Task: estimate the OFR2 result for HfIr₃ in Pm3̄m.
Answer: cell volume V 60.52 Å³ and number of formula units Z 1

Q: What does DFT (PBEsol) give for Mn₃CuPtNi₇ in Pmmm?
A: The cell volume V is 136.0 Å³ and the number of atoms in the cell is 12.

Q: What does r2SCAN meta-GGA give for Fe₂Ge₂Si in P4/mmm?
A: The unit-cell volume (5 atoms) is 62.45 Å³ and the volume per atom is 12.49 Å³.

Q: What does r2SCAN meta-GGA give for In₅Sb₃Se₃ in Pmm2?
A: The cell volume (11 atoms) is 377.2 Å³.

Task: estimate the MACE-MPA-0 (machine-learned potential) result for LiHfPtTl in F-43m.
Answer: unit cell volume (16 atoms) 276.7 Å³

Q: What does HSE06 hybrid DFT give for (NH₄)₆K₃Mg₇Ru₂F₂₇ in P3̄?
A: The unit-cell volume (69 atoms) is 610.0 Å³.

Q: What does r2SCAN meta-GGA give for B₂O₃ in Cmcm?
A: The conventional cell volume (20 atoms) is 199.4 Å³.

Task: estimate the r2SCAN+rVV10 result for Ag₃PS₄ in Pmn2₁.
Answer: cell volume V (Z = 2) 333.9 Å³